Computed values

Pt2CuSi (space group P4/mmm), on the lattice of Rh2CuSi by r2SCAN -> resistivity times mean free path, ρλ (in the basal plane) 9.847 10⁻¹⁶ Ω m², resistivity times mean free path, ρλ (along c) 9.194 10⁻¹⁶ Ω m²
Sr2RuRhGe2 (space group P-4m2) by PBEsol -> resistivity times mean free path, ρλ (in the basal plane) 22.36 10⁻¹⁶ Ω m², resistivity times mean free path, ρλ (along c) 18.17 10⁻¹⁶ Ω m², Poisson's ratio (Hill average) 0.199, longitudinal speed of sound in a polycrystal 3.808 km/s, transverse speed of sound in a polycrystal 2.335 km/s, elastic Debye temperature 271.6 K
RuCuAl (space group P-3m1) by PBEsol -> resistivity times mean free path, ρλ (in the basal plane) 10.96 10⁻¹⁶ Ω m², resistivity times mean free path, ρλ (along c) 9.614 10⁻¹⁶ Ω m², Poisson's ratio (Hill average) 0.317, longitudinal speed of sound in a polycrystal 6.046 km/s, transverse speed of sound in a polycrystal 3.127 km/s, elastic Debye temperature 446.3 K
LaPdNiP2 (space group I-4m2) by PBEsol -> resistivity times mean free path, ρλ (in the basal plane) 18.25 10⁻¹⁶ Ω m², resistivity times mean free path, ρλ (along c) 13.13 10⁻¹⁶ Ω m², Poisson's ratio (Hill average) 0.294, longitudinal speed of sound in a polycrystal 5.545 km/s, transverse speed of sound in a polycrystal 2.997 km/s, elastic Debye temperature 394.9 K
Zr2RuZn (space group P4/mmm), using the Ti2RuZn cell parameters by PBEsol -> resistivity times mean free path, ρλ (in the basal plane) 12.04 10⁻¹⁶ Ω m², resistivity times mean free path, ρλ (along c) 15.10 10⁻¹⁶ Ω m²